Computed values

rVV10 run on ZrTi3S8 [P2/m] finished: energy relative to the R-3m ordering = 2.371 meV per atom